Calculated properties

* CsRbHBr in R3m: r2SCAN meta-GGA mean electronic relative permittivity 2.578, long-wavelength refractive index (mean over directions) 1.606, birefringence (extraordinary less ordinary index) 0.009